Calculated properties

Ta4Co3Se12 (space group P-1, triclinic) was studied in r2SCAN+rVV10, where its layer electron affinity equals 5.24 eV, its layer net moment equals 1 μB per formula unit, its layer thickness between outermost nuclei equals 5.22 Å, its layer spacing in the crystal equals 6.57 Å and its shortest contact between layers equals 3.53 Å.

PbO (plumbous oxide) (space group Pmn2_1, orthorhombic) was studied in r2SCAN+rVV10, where its layer electron affinity equals 2.20 eV, its layer thickness between outermost nuclei equals 2.77 Å, its layer strain when freed equals 0.0 %, its layer spacing in the crystal equals 6.04 Å and its shortest contact between layers equals 3.86 Å.

HgC10N2H8Br2 (space group Cmmm, orthorhombic) was studied in r2SCAN+rVV10, where its layer electron affinity equals 3.81 eV, its layer thickness between outermost nuclei equals 4.31 Å, its layer spacing in the crystal equals 6.32 Å and its shortest contact between layers equals 2.47 Å.

Within r2SCAN+rVV10, OsKOCl4 (space group C2/m, monoclinic) is found to have a layer electron affinity of 6.34 eV, a layer thickness between outermost nuclei of 3.32 Å, a layer spacing in the crystal of 5.77 Å and a shortest contact between layers of 3.47 Å.

Zn3(AsO4)2·8H2O (space group C2/m, monoclinic) was studied in r2SCAN+rVV10, where its layer electron affinity equals 2.39 eV, its layer thickness between outermost nuclei equals 6.60 Å, its layer spacing in the crystal equals 6.53 Å and its shortest contact between layers equals 1.81 Å.